DFT results

When As3Li5MgZn (space group P3m1) is calculated with a fit to the RPA's screening (on r2SCAN's bands), the inverse range of the screening is 1.15 Å⁻¹.
When C6H4O4N2·H2O (space group P-1) is calculated with a fit to the RPA's screening (on r2SCAN's bands), the inverse range of the screening is 1.36 Å⁻¹.